Co2 Cr1 Sb2 Sc1 (No. 31) by r²SCAN → net magnetic moment 0.23 μB/atom
fresnoite-type (NH4)2V3O8 by r²SCAN+U+rVV10 → net magnetic moment 0.05 μB/atom
Sr2CoPdO5 (Cmc21) by r²SCAN+U → net magnetic moment 0.00 μB/atom
Ga3 I1 O8 (No. 113) by r²SCAN+rVV10 → net magnetic moment 0.00 μB/atom